Calculations on Pd2Nb3Te (I4/mmm) with DFT (r2SCAN) yield a volume of the unit cell (24 atoms) of 484.1 Å³. With TM, we obtain for MgTe (magnesium telluride) (R3m) a volume of the unit cell (hexagonal axes) of 596.7 Å³, a number of atoms in the cell of 18 and a volume per atom of 33.15 Å³.